Computed values

| Crystal | Space group | System | Theory | Result |
|---|---|---|---|---|
| LiRhO2 | Fd-3m | - | DFT (r2SCAN) | calculated electronic band gap 1.85 eV |
| c-BAs | - | -0.8% strain applied along the [110] axis | DFT (PBEsol) | lowest optical phonon frequency at Γ (imaginary shown as negative) 691.2 cm-1 |